| Crystal | Symmetry | Theory | Result |
|---|---|---|---|
| SrRh₂Bi₂ | I4/mmm | r2SCAN+rVV10 | cell volume V (10 atoms) 246.8 Å³ |
| CoVCrC₂ | Pnnm | DFT (PBE) | volume of the unit cell (Z = 4) 174.4 Å³ |